According to r2SCAN meta-GGA, Pd7ZrGe2 (I4/mmm, tetragonal) has a real part of the dielectric function at 633 nm of 11 and an ε2 at 633 nm of 35. According to r2SCAN meta-GGA, Pd3RhSc4 (P4/mmm, tetragonal) has a real part of the dielectric function at 633 nm of -4.3 and an ε2 at 633 nm of 7.4. According to r2SCAN meta-GGA, RhRuNiNb (Pmmm, orthorhombic) has a real part of the dielectric function at 633 nm of 3.8 and an ε2 at 633 nm of 52. At the r2SCAN meta-GGA level, Ag4LaBa (Pmmm, orthorhombic) shows a real part of the dielectric function at 633 nm of -8.4 and an ε2 at 633 nm of 12. At the r2SCAN meta-GGA level, HfMgSc2 (R-3m, rhombohedral) shows a real part of the dielectric function at 633 nm of -4.9 and an ε2 at 633 nm of 19. At the r2SCAN meta-GGA level, Ti5ON4 (Immm, orthorhombic) shows a real part of the dielectric function at 633 nm of -12 and an ε2 at 633 nm of 4.3. According to r2SCAN meta-GGA, In2CuRh4Fe (P4/mmm, tetragonal) has a real part of the dielectric function at 633 nm of -1.5 and an ε2 at 633 nm of 27. At the r2SCAN meta-GGA level, PaFeAsN (P4/nmm) shows a real part of the dielectric function at 633 nm of 0.04 and an ε2 at 633 nm of 17. According to r2SCAN meta-GGA, LaAuSi2 (Cmcm) has a real part of the dielectric function at 633 nm of 1.9 and an ε2 at 633 nm of 20. At the r2SCAN meta-GGA level, Zn2Cu3La2 (C2/m, monoclinic) shows a real part of the dielectric function at 633 nm of -8.6 and an ε2 at 633 nm of 15. According to r2SCAN meta-GGA, Cu2Ni3Hf2 (C2/m, monoclinic) has a real part of the dielectric function at 633 nm of -5.2 and an ε2 at 633 nm of 18. According to r2SCAN meta-GGA, SnAu5Pd6 (Immm, orthorhombic) has a real part of the dielectric function at 633 nm of -9.0 and an ε2 at 633 nm of 17.